{"compound": "ZrCu2P2", "space_group": "P-3m1, #164", "system": "cell parameters taken from Cu2ZrAs2", "method": "PET-OMAD-S (machine-learned potential)", "lowest zone-centre optic mode frequency (negative when imaginary) [cm^-1]": 80.66}
{"compound": "Ir7Ag", "space_group": "P4/mmm, #123", "system": "-1.5% biaxial strain parallel to (110)", "method": "DFT-PBEsol", "lowest zone-centre optic mode frequency (negative when imaginary) [cm^-1]": 53.45}
{"compound": "SrCaSe4", "space_group": "P2/c", "method": "SevenNet-0 (machine-learned potential)", "lowest zone-centre optic mode frequency (negative when imaginary) [cm^-1]": 28.93}
{"compound": "MnLiCsTe2", "space_group": "I-4m2, #119", "system": "+0.8% biaxial strain parallel to (001)", "method": "DFT-PBEsol", "remark": "not the ground state", "lowest zone-centre optic mode frequency (negative when imaginary) [cm^-1]": 51.68}
{"compound": "Pb4SnS5", "space_group": "R-3m", "method": "DFT-r2SCAN", "lowest zone-centre optic mode frequency (negative when imaginary) [cm^-1]": -36.71}
{"compound": "CoAgSe2", "space_group": "I-42d, #122", "method": "MACE-MPA-0 (machine-learned potential)", "lowest zone-centre optic mode frequency (negative when imaginary) [cm^-1]": 35.29}
{"compound": "Sn2Ni", "space_group": "Fm-3m, #225", "method": "HISS", "lowest zone-centre optic mode frequency (negative when imaginary) [cm^-1]": 151.5}
{"compound": "I2Br", "space_group": "C2, #5", "system": "uniaxial [010] strain of +2%", "method": "rVV10", "lowest zone-centre optic mode frequency (negative when imaginary) [cm^-1]": 26.95}